Compound & Space group & Method & Result \\
\hline
B1 PbTe & - & PET-OMat-S (machine-learned potential) & cell volume (8 atoms) 283.9 Å³; volume per atom 35.49 Å³ \\
zincblende MgS & - & r2SCAN & cell volume (8 atoms) 181.6 Å³; volume per atom 22.70 Å³ \\
CeRuAsN & P4/nmm, No. 129 & r2SCAN & cell volume (8 atoms) 137.2 Å³ \\
In₃Ga₄AlTe₈ & P3m1, No. 156 & PET-OMat-S+D3(BJ) (machine-learned potential) & cell volume 508.6 Å³; number of formula units Z 1 \\
LiAlB₄ & P6/mmm, No. 191 & r2SCAN & cell volume 51.84 Å³; number of formula units Z 1 \\
In4P3N & R3m & PBEsol & cell volume (hexagonal axes) 546.9 Å³; number of atoms in the cell 24; volume per atom 22.79 Å³ \\
SeI₂ & P4₂/mnm, No. 136 & rev-vdW-DF2 & cell volume (Z = 2) 244.4 Å³ \\
LuYOsAu & F4̄3m, No. 216 & r2SCAN & cell volume 327.6 Å³; number of atoms in the cell 16; volume per atom 20.47 Å³ \\
Cu2AlBS4 & Aem2 & HSE06 & cell volume (32 atoms) 526.2 Å³ \\
Ni₃In₂Bi & P6/mmm, No. 191 & r2SCAN & cell volume 105.8 Å³; number of atoms in the cell 6 \\
In₂O₃ & Pnma, No. 62 & LDA & cell volume (Z = 4) 229.2 Å³ \\
C₆H₄BCl₃N₂S & C2/m, No. 12 & r²SCAN+D3(BJ) & cell volume 949.9 Å³; number of atoms in the cell 68 \\
Li₂Ti₂O₅ & Ccc2, No. 37 & r2SCAN & cell volume 495.4 Å³; number of atoms in the cell 36 \\
AuGaSe₂ & R3̄m, No. 166 & LDA & cell volume (hexagonal axes) 271.9 Å³; number of formula units Z 3 \\
Ir2NiAgAl8 & C222 & PBEsol & cell volume 372.5 Å³; number of formula units Z 2 \\
InBr & Cmcm, No. 63 & MACE-MPA-0 (a learned potential that was trained on PBE), at its own relaxed structure and not DFT's & cell volume (Z = 4) 278.9 Å³; volume per atom 34.86 Å³ \\
Au₃In & P4/mmm, No. 123 & PBEsol & cell volume (Z = 1) 73.44 Å³ \\
Sr2MgGeN & P21/m & HSE12s & cell volume (10 atoms) 245.7 Å³ \\
La₅CuBi₃ & P6₃/mcm, No. 193 & r2SCAN & cell volume (Z = 2) 569.9 Å³ \\
MgCdZnO₃ & P2₁/m, No. 11 & r2SCAN & cell volume 129.3 Å³; number of atoms in the cell 12 \\
Mg5Au2Sn2 & Cmce & r2SCAN & cell volume 789.1 Å³; number of formula units Z 4; volume per atom 21.92 Å³ \\
CrO2 & Pnma & r2SCAN & cell volume (Z = 4) 123.8 Å³ \\
La4GeSb & P21/m & r2SCAN & cell volume 394.0 Å³; number of formula units Z 2 \\
TaWGa6 & C2/m & PBE & cell volume (Z = 2) 254.2 Å³ \\